Simulation summary

We ran r²SCAN on Ca₂FeNbO₆ in #14 (remark: not an altermagnet) and found that its degree of spin polarisation of a current flowing in the best direction is 0.00 %, its maximum altermagnetic splitting ΔE_max is 0.00 eV and its average altermagnetic spin splitting is 0.000 eV.